crystal; space group; functional; result
ThS; Fm-3m; GGA-PBE; "unit-cell volume 186.8 Å³; number of formula units Z 4"
SrCaFe3RuSi4; P4/nmm; r²SCAN; "unit cell volume 341.4 Å³; number of formula units Z 2"
Ga3SbAs2; I-4m2; GGA-PBE; volume of the unit cell (Z = 2) 309.7 Å³
Ca2PdGa10; I4/mmm; r²SCAN; "volume of the conventional unit cell 498.7 Å³; number of formula units Z 2; volume per atom 19.18 Å³"